First-principles data

BEEF-vdW run on FeSb2O4 (P42/mbc) finished: cell volume V = 461.7 Å³, number of atoms in the cell = 28
r2SCAN run on Al4GaP3As2 (#8) finished: volume of the conventional unit cell = 428.3 Å³, number of atoms in the cell = 20
r2SCAN run on MnPd6Zn3 (#11) finished: cell volume V = 287.0 Å³, number of formula units Z = 2, volume per atom = 14.35 Å³
HSE12 run on BaMgGe (#129) finished: unit cell volume (6 atoms) = 173.0 Å³
r2SCAN run on NaZnN (#186) finished: unit cell volume (6 atoms) = 85.56 Å³
PBEsol run on lead scandium niobate (#38) finished: cell volume V = 274.1 Å³, number of atoms in the cell = 20
PBE run on CdAl2HfO6 (P-3m1) finished: cell volume V (10 atoms) = 115.0 Å³
rVV10 run on Sn3CuO4 (#38) finished: volume of the conventional unit cell = 291.9 Å³, number of formula units Z = 2